Computed values

Formula & Functional & Remark & Result \\
\hline
FeGa3 (111) deposited on hexagonal BN (0001) & r²SCAN+rVV10 & - & work of separation per unit area 0.31 J m-2; minimum distance across the interface d_min 2.95 angstrom; dipole potential step across the interface 0.50 eV \\
film of Ru (0001) on scheelite-type SrMoO4 (112) & r²SCAN+rVV10 & this method failed a lab check: a work of adhesion's change between two substrates & interface separation energy 1.01 J m-2; Wad (capped at 2γ_metal) 1.01 J m-2; angle of contact 134 degrees \\
TaTe4 (100) deposited on NbRu (110) & r²SCAN+rVV10 & - & work of separation per unit area 1.99 J m-2; minimum distance across the interface d_min 2.58 angstrom; work function of TaTe4 minus that of NbRu 0.326 eV \\
Fd-3m ZnAl2O4(110) on F-43m LiAlSi(110) & r²SCAN+rVV10 & - & work of separation per unit area 1.72 J m-2; minimum distance across the interface d_min 1.86 angstrom; dipole potential step across the interface 0.30 eV \\
RbYS2 (10-14) deposited on TiCoSb (110) & r²SCAN+rVV10 & - & work of separation per unit area 0.837 J m-2; minimum distance across the interface d_min 2.42 angstrom; dipole potential step across the interface -1.37 eV \\
P63/mmc Nb2AlC(0001) on Fm-3m Cu(111) & r²SCAN+rVV10 & - & work of separation per unit area 4.38 J m-2; minimum distance across the interface d_min 2.51 angstrom; work function of Nb2AlC minus that of Cu -0.0278 eV \\
KErTe2 (10-14) deposited on BaSnO3 (100) & r²SCAN+rVV10 & - & work of separation per unit area 1.29 J m-2; minimum distance across the interface d_min 2.25 angstrom; dipole potential step across the interface 1.04 eV \\
LuN (100) deposited on cubic C (100), fit 3 & r²SCAN+rVV10 & - & work of separation per unit area 0.877 J m-2; minimum distance across the interface d_min 2.59 angstrom; dipole potential step across the interface -1.84 eV \\